rVV10 run on YBiO2I2 (space group P4mm) finished: cell volume = 148.6 Å³, number of formula units Z = 1
hybrid DFT (HSE06) run on ZnO (space group Pm-3n) finished: cell volume (Z = 6) = 175.4 Å³
DFT (r2SCAN) run on chromium sesquisulfide (space group R-3c) finished: cell volume (hexagonal axes, Z = 6) = 513.9 Å³
DFT (PBE) run on SnSi3 (space group P3m1) finished: cell volume = 95.71 Å³, number of formula units Z = 1
DFT (r2SCAN) run on Co3Cu2Al2 (space group R3m) finished: cell volume (hexagonal axes, 21 atoms) = 256.2 Å³
DFT (PBEsol) run on MoPt2-type VPt2 (space group Immm) finished: cell volume = 85.06 Å³, number of formula units Z = 2
HISS run on Sc3UCo6Ge2 (space group P3m1) finished: cell volume (12 atoms) = 164.8 Å³
DFT (r2SCAN) run on Hg3HfSe2Br6 (space group P21/c) finished: cell volume = 742.6 Å³, number of formula units Z = 2, volume per atom = 30.94 Å³
DFT (r2SCAN) run on GaB4As4Sb (space group I-4) finished: cell volume = 322.1 Å³, number of formula units Z = 2
hybrid DFT (HSE06) run on Ga2Al3As3Sb2 (space group Imm2) finished: cell volume (20 atoms) = 507.1 Å³
DFT (r2SCAN) run on Hf5ZrAl2C2 (space group Amm2) finished: cell volume = 348.6 Å³, number of formula units Z = 2
MS-PBEl run on In3AlAs4 (space group R3m) finished: cell volume (hexagonal axes, 24 atoms) = 659.6 Å³